Simulation summary

CdInPSe (space group R3m, No. 160), V_In, at the defect's most favorable μ limit / r²SCAN+rVV10 with HSE06 band edges / midgap formation energy: 2.79 eV
Zn₂CrV₃O₈ (space group R-3, No. 148) / r²SCAN+U / G-modulus: 71.8 GPa / Young's modulus: 191 GPa / Poisson's ratio (μ): 0.33 / theoretical density: 5.21 g/cm³ / modulus of hydrostatic compression: 191 GPa / elastic anisotropy (universal index): 0.20
WV₂IrO₈ (space group Imm2, No. 44), (010) face, 9.9 Å thick / HSE06 hybrid DFT (remark: doubtful: it includes the strain energy of another functional's geometry) / γ_surf: 0.9 J/m^2
Cr₂Pt₆B (space group Fm-3m, No. 225) / r²SCAN + SOC / spin magnetization: 0.66 T